First-principles data

Within G0W0 from r2SCAN, rhombohedral Ca$_{2}$NF (calcium nitride fluoride) (space group R$\bar{3}$m, No. 166) (start: r²SCAN) is found to have a lowest direct E$_{g}$^QP (G0W0 from r2SCAN) of 3.55 eV and an energy difference between the lowest direct and fundamental quasiparticle gaps (G₀W₀, r²SCAN starting point) of 0.00 eV.